HSE06 predicts that Sc substituting for Zr in ZrRhGa (P-62m) (5.56% Sc) (remark: doubtful: the cells may differ in a second way, such as a distortion that only some of them made, so their differences needn't come from the stated change) has a density of states within about 0.4 eV of the Fermi level of 0.421 states/eV per atom.